Computed values

Task: estimate the PET-MAD-S 1.6 (machine-learned potential) result for BaRhAg2 (R3m).
Answer: unit cell volume (hexagonal axes, 12 atoms) 304.6 Å³

Q: What does r2SCAN give for C49 TiSi2 (Cmcm, orthorhombic)?
A: The unit cell volume (Z = 4) is 169.9 Å³ and the volume per atom is 14.16 Å³.